Calculated properties

Q: What does DFT (r2SCAN) give for FeCo2 (P-6m2) (remark: another spin order may be lower)?
A: The total spin moment is 6.01 μB/formula unit.

Q: What does hybrid DFT (HSE06) give for IrFe6Si (R-3m) (remark: another spin order may be lower)?
A: The magnetic moment is 19.00 μB/formula unit.

Q: What does DFT (r2SCAN) give for Ca15RhO32 (C2) (remark: the magnetic order is undecided)?
A: The total spin moment per formula unit is 3.00 μB.

Task: estimate the vdW-DF2 result for Ni3W (Pm-3m) (remark: another spin order may be lower).
Answer: total magnetic moment per formula unit 1.59 μB

Q: What does r²SCAN+rVV10 give for ReAu2Br6 (P-1)?
A: The total magnetic moment per formula unit is 0.00 μB.

Q: What does mBEEF give for FeCo2Ga (Fm-3m)?
A: The total magnetic moment per formula unit is 5.03 μB.

Task: estimate the r²SCAN+rVV10 result for rocksalt CaSe.
Answer: net magnetic moment 0.00 μB/formula unit

Q: What does r²SCAN+U give for ZnSr2TeO6 (R-3)?
A: The net magnetisation is 0.00 μB per formula unit.

Task: estimate the DFT (r2SCAN) result for Ca2Sr3O5 (Immm).
Answer: magnetic moment per formula unit 0.00 μB

Q: What does hybrid DFT (HSE06) give for Lu2O3 (Ia-3)?
A: The total magnetic moment is 0.00 μB per formula unit.

Task: estimate the r²SCANh result for 3R-RhCuO2.
Answer: net magnetic moment 0.00 μB per formula unit

Q: What does DFT (r2SCAN) give for MoCu2O3 (P21)?
A: The magnetic moment is 0.00 μB/formula unit.